Simulation summary

CaRu2Sb2 in I4/mmm was studied in WC+SOC, where its density of states N(E) averaged over approximately EF ± 0.2 eV equals 0.364 states/eV per atom.
rhombohedral HfV₂C₂ in R3̄m, rhombohedral was studied in optB88-vdW, where its density of states N(E) averaged over approximately EF ± 0.2 eV equals 0.449 states/eV per atom.
tetragonal AgGaSn₂ in P4/mmm, tetragonal was studied in HSE06, where its density of states N(E) averaged over approximately EF ± 0.2 eV equals 0.327 states/eV per atom and its average Fermi velocity equals 10.81 10⁵ m/s.
trigonal Ti₃CoIr₂Si₃ in P3m1, trigonal (on the lattice of Ti3CoNi2Si3) was studied in vdW-DF, where its density of states N(E) averaged over approximately EF ± 0.2 eV equals 0.756 states/eV per atom.
Within PBEsol, hexagonal CsTaBr₃ in P6₃/mmc, hexagonal (on the lattice of CsTaCl3) (remark: doubtful: the k-mesh, or the interpolation on it, may be too coarse) is found to have a density of states N(E) averaged over approximately EF ± 0.2 eV of 0.282 states/eV per atom.
Within HSE06, tetragonal Pd₅AuBi in P4/mmm, tetragonal is found to have a density of states N(E) averaged over approximately EF ± 0.2 eV of 0.409 states/eV per atom.
monoclinic Sr₂Ag₂Ga in C2/c, monoclinic was studied in r²SCAN+SOC, where its density of states N(E) averaged over approximately EF ± 0.2 eV equals 0.580 states/eV per atom.
Within PBEsol, tetragonal CoPd₂Ni₂ in I4mm, tetragonal is found to have a density of states N(E) averaged over approximately EF ± 0.2 eV of 1.348 states/eV per atom, a spin polarisation near the Fermi level of -71.52 % and a largest local spin magnetic moment μ_spin of 1.883 μ_B.
Within r2SCAN, hexagonal Ta₄AuC₂As in P6̄m2, hexagonal is found to have a density of states N(E) averaged over approximately EF ± 0.2 eV of 0.299 states/eV per atom.
W4C3 in R-3m (on the lattice of V4C3) was studied in r2SCAN, where its density of states N(E) averaged over approximately EF ± 0.2 eV equals 0.391 states/eV per atom, its modulus of rigidity (Hill average) equals 242.9 GPa, its aggregate Young's modulus Y (VRH) equals 648.4 GPa, its C11 equals 955.4 GPa, its C12 equals 420.8 GPa and its C13 equals 553.5 GPa.
Within r2SCAN, hexagonal Pd₃Ni₃GeSi₂ in P6̄, hexagonal is found to have a density of states N(E) averaged over approximately EF ± 0.2 eV of 0.251 states/eV per atom.
Within HSE06, a (110) thin film of NiCu₄ (about 8 Å thick ({210} on the underlying cubic axes), with Ru for the outermost Cu) is found to have a density of states N(E) averaged over approximately EF ± 0.2 eV of 0.360 states/eV per atom, a spin polarisation near the Fermi level of -26.83 % and a largest local spin magnetic moment μ_spin of 2.100 μ_B.
Within PBEsol, Mg3Rh2Au in Cmmm is found to have a density of states N(E) averaged over approximately EF ± 0.2 eV of 0.243 states/eV per atom, a modulus of rigidity (Hill average) of 62.69 GPa, an aggregate Young's modulus Y (VRH) of 159.9 GPa, an unscreened plasma energy averaged over polarisation directions of 4.893 eV, an orientationally averaged ρλ figure of merit of 17.07 10⁻¹⁶ Ω m² and a ν_VRH of 0.276.
tetragonal Zr₃AgZn₂ in P4mm, tetragonal was studied in vdW-DF2, where its density of states N(E) averaged over approximately EF ± 0.2 eV equals 0.774 states/eV per atom.
tetragonal V₃Si₂ in P4/mbm, tetragonal was studied in r2SCAN, where its density of states N(E) averaged over approximately EF ± 0.2 eV equals 0.785 states/eV per atom.
tetragonal MnFe₅Ga₄ in P4/mmm, tetragonal (+3.38% shear strain between [100] and [001]) was studied in OFR2, where its density of states N(E) averaged over approximately EF ± 0.2 eV equals 1.074 states/eV per atom, its spin polarisation near the Fermi level equals -32.70 % and its largest local spin magnetic moment μ_spin equals 2.347 μ_B.
Within WC, tetragonal Fe₂InSi in P4/mmm, tetragonal (on the lattice of Fe2AlSi) is found to have a density of states N(E) averaged over approximately EF ± 0.2 eV of 0.826 states/eV per atom, an average Fermi velocity of 2.449 10⁵ m/s, a spin polarisation near the Fermi level of -39.53 % and a largest local spin magnetic moment μ_spin of 0.202 μ_B.
Within LDA, cubic BaCuTiH₆ in F4̄3m, cubic is found to have a density of states N(E) averaged over approximately EF ± 0.2 eV of 0.808 states/eV per atom, a spin polarisation near the Fermi level of 93.75 % and a largest local spin magnetic moment μ_spin of 0.816 μ_B.
Within PBEsol, YScCu6 in P4/mmm is found to have a density of states N(E) averaged over approximately EF ± 0.2 eV of 0.581 states/eV per atom.
rhombohedral Co₄NiAg₃ in R3̄m, rhombohedral was studied in AM05, where its density of states N(E) averaged over approximately EF ± 0.2 eV equals 1.291 states/eV per atom, its spin polarisation near the Fermi level equals -76.63 % and its largest local spin magnetic moment μ_spin equals 1.780 μ_B.
cubic NbAu₂Zn in Fm3̄m, cubic was studied in WC, where its density of states N(E) averaged over approximately EF ± 0.2 eV equals 0.628 states/eV per atom and its average Fermi velocity equals 4.205 10⁵ m/s.
monoclinic tin in C2/m, monoclinic was studied in LDA, where its density of states N(E) averaged over approximately EF ± 0.2 eV equals 0.040 states/eV per atom.
tetragonal LiBeSb in P4/nmm, tetragonal was studied in r2SCAN, where its density of states N(E) averaged over approximately EF ± 0.2 eV equals 0.253 states/eV per atom.
cubic MgCdAg₂ in Fm3̄m, cubic was studied in WC, where its density of states N(E) averaged over approximately EF ± 0.2 eV equals 0.261 states/eV per atom and its average Fermi velocity equals 13.72 10⁵ m/s.